DFT results

With MACE-MPA-0 (machine-learned potential), we obtain for Fe3Co2Ir2Cu (space group P4mm) (1 + 1 superlattice) an average volume per atom of 12.6 Å³ per atom.

Calculations on V4Ni2Rh3 (space group C2/m) with DFT (r2SCAN) yield an average volume per atom of 12.8 Å³ per atom.

Calculations on Zn4Nb3Hf (space group No. 139) with DFT (PBEsol) yield an average volume per atom of 15.9 Å³ per atom.

Calculations on a chemically disordered alloy of GaxSc1−xTaO4 (x = 0.65) (space group No. 13) with DFT (r2SCAN) yield an average volume per atom of 11.0 Å³ per atom.

Calculations on CuCe2CsSeS3 (space group No. 63) with r2SCAN+rVV10 yield an average volume per atom of 27.0 Å³ per atom.

Calculations on IrTi2 (space group No. 227) (biaxially strained by +1.2% in the (111) plane) with DFT (r2SCAN) yield an average volume per atom of 16.6 Å³ per atom.

With PET-OMat-S (machine-learned potential), we obtain for Hg4MgSTe4 (space group No. 119) (at a pressure of 3 GPa) an average volume per atom of 32.0 Å³ per atom.

Calculations on Ni4Y2MgSi3 (space group No. 115) with PET-OMat-S (machine-learned potential) yield an average volume per atom of 15.6 Å³ per atom.